At the r2SCAN level, HP-KB₃O₅ in #15 shows a formation energy of -2.58 eV/atom. In the lab, K2B6O10 (phase not stated) shows a formation enthalpy of -1107.4 kcal/mol (polycrystal, 298 K, solution calorimetry).
At the r2SCAN level, Mn2RuGa in F-43m shows a formation energy of -0.29 eV/atom.
At the MACE-MPA-0 (machine-learned potential) level, MgAl2SiO6 in R-3 shows a formation energy of -2.93 eV/atom.
At the PBEsol level, SnReS₄ in #12 (remark: doubtful: it includes the strain energy of another functional's geometry) shows a formation energy of -0.31 eV/atom.
At the HSE06 level, Ti₂Ga₅ in #127 (remark: doubtful: it includes the strain energy of another functional's geometry) shows a formation energy of -0.42 eV/atom.
According to r2SCAN+U, Pb₂MoO₄ in #114 has a formation energy of -1.62 eV/atom.
At the r2SCAN+rVV10 level, ordered Ga₁.₂₅Al₀.₇₅Se₃ in #160 shows a formation energy of -0.78 eV/atom.
According to RPA@r2SCAN, Mo₄Co₃ in #191 has a formation energy of 0.05 eV/atom.
According to r2SCAN+rVV10, Ti₂Zn₂In in #83 has a formation energy of -0.20 eV/atom.
At the r2SCAN+rVV10 level, Ag₂SnTeSe₂ in #36 shows a formation energy of -0.20 eV/atom.
At the r2SCAN+U level, NiAlTeO₆ in #102 shows a formation energy of -1.74 eV/atom.
At the r2SCAN level, a random mixed crystal of ScₓIn₁₋ₓN (x = 0.754) in #225 shows a formation energy of -1.60 eV/atom.
At the r2SCAN+U level, CoSnF6 in R-3 shows a formation energy of -2.61 eV/atom.
At the r2SCAN level, Sc2C3 in I-43d shows a formation energy of -0.39 eV/atom.
According to r2SCAN-L, CuAgCdSnS₂Se₂ in #1 has a formation energy of -0.44 eV/atom.
According to vdW-DF2, Os₂Si₃ in #60 has a formation energy of -0.15 eV/atom. When it is measured, the formation enthalpy is -49.5 kcal/mol (298 K).